{"formula": "triclinic NiTiO3 (nickel titanium oxide)", "sg": "P1", "xc": "r²SCAN+U", "elastic constant (C45) [GPa]": 4.1, "elastic constant (C46) [GPa]": -1.8, "elastic constant (C56) [GPa]": 4.1}
{"formula": "triclinic Ti2Ta2Nb5", "sg": "P-1", "xc": "r2SCAN", "elastic constant (C11) [GPa]": 217, "elastic constant (C12) [GPa]": 138, "elastic constant (C13) [GPa]": 131, "elastic constant (C22) [GPa]": 211, "elastic constant (C23) [GPa]": 145, "elastic constant (C33) [GPa]": 215}
{"formula": "tetragonal Sc4Ru5In", "sg": "P4/mmm", "xc": "r2SCAN", "elastic constant (C11) [GPa]": 259, "elastic constant (C12) [GPa]": 107, "elastic constant (C13) [GPa]": 105, "elastic constant (C33) [GPa]": 263, "elastic constant (C44) [GPa]": 58.8, "elastic constant (C66) [GPa]": 66.5}
{"formula": "triclinic C12H8Br2CoN4", "sg": "P-1", "xc": "r²SCAN+rVV10", "elastic constant (C24) [GPa]": 1.2, "elastic constant (C25) [GPa]": -1.2, "elastic constant (C26) [GPa]": -0.5, "elastic constant (C34) [GPa]": 1.7, "elastic constant (C35) [GPa]": -6.2, "elastic constant (C36) [GPa]": -0.1}
{"formula": "orthorhombic Sr3In4Sn4", "sg": "Immm", "xc": "r2SCAN", "remark": "elastically unstable", "elastic constant (C44) [GPa]": -5.6, "elastic constant (C55) [GPa]": 7.5, "elastic constant (C66) [GPa]": 14.7}
{"formula": "monoclinic PdZr2Te4", "sg": "C2/m", "xc": "r²SCAN+rVV10", "elastic constant (C46) [GPa]": 5.2}
{"formula": "triclinic C4H12BKO12Sr", "sg": "P1", "xc": "r²SCAN+rVV10", "elastic constant (C44) [GPa]": 11.5, "elastic constant (C55) [GPa]": 18.1, "elastic constant (C66) [GPa]": 14.7, "elastic constant (C14) [GPa]": 2.9, "elastic constant (C15) [GPa]": -3.9, "elastic constant (C16) [GPa]": -7.0}
{"formula": "B-type holmia", "xc": "r2SCAN", "elastic constant (C46) [GPa]": 8.2}
{"formula": "tetragonal Ni2RhPdGe2", "sg": "P4mm", "xc": "r2SCAN", "elastic constant (C11) [GPa]": 237, "elastic constant (C12) [GPa]": 177, "elastic constant (C13) [GPa]": 156, "elastic constant (C33) [GPa]": 321, "elastic constant (C44) [GPa]": 65.7, "elastic constant (C66) [GPa]": 106}
{"formula": "monoclinic C8H10K2O10", "sg": "P2_1/c", "xc": "r²SCAN+rVV10", "elastic constant (C11) [GPa]": 28.0, "elastic constant (C12) [GPa]": 16.7, "elastic constant (C13) [GPa]": 14.6, "elastic constant (C22) [GPa]": 67.2, "elastic constant (C23) [GPa]": 36.2, "elastic constant (C33) [GPa]": 70.9}
{"formula": "monoclinic NiPdGaF6", "sg": "C2/c", "xc": "r²SCAN+U", "elastic constant (C44) [GPa]": 13.0, "elastic constant (C55) [GPa]": 12.1, "elastic constant (C66) [GPa]": 25.0, "elastic constant (C15) [GPa]": 7.0, "elastic constant (C25) [GPa]": -2.1, "elastic constant (C35) [GPa]": 5.5}
{"formula": "Sr2Mn(BO3)2", "sg": "C2/m", "xc": "r²SCAN+U", "elastic constant (C44) [GPa]": 24.8, "elastic constant (C55) [GPa]": 40.9, "elastic constant (C66) [GPa]": 65.7, "elastic constant (C15) [GPa]": 12.3, "elastic constant (C25) [GPa]": -1.8, "elastic constant (C35) [GPa]": -0.3}
{"formula": "orthorhombic V2CoPt3", "sg": "Cmmm", "xc": "r2SCAN", "elastic constant (C44) [GPa]": 143, "elastic constant (C55) [GPa]": 133, "elastic constant (C66) [GPa]": 192}
{"formula": "monoclinic CoAu2Sn4", "sg": "C2/m", "xc": "r2SCAN", "elastic constant (C46) [GPa]": 26.7}
{"formula": "monoclinic C12H10N2O5Pb", "sg": "Cc", "xc": "r²SCAN+rVV10", "elastic constant (C46) [GPa]": -3.2}
{"formula": "SrLaY2Co", "sg": "P4/mmm", "xc": "r2SCAN", "elastic constant (C11) [GPa]": 72.0, "elastic constant (C12) [GPa]": 17.0, "elastic constant (C13) [GPa]": 21.0, "elastic constant (C33) [GPa]": 59.5, "elastic constant (C44) [GPa]": 23.7, "elastic constant (C66) [GPa]": 19.5}